Calculated properties

ZrTiGe2 [P-6m2] | PET-OMAD-S (machine-learned potential) | cell volume 73.57 Å³ | number of formula units Z 1
Pb2NbSnO6 [P4mm] | PBEsol | cell volume (10 atoms) 144.9 Å³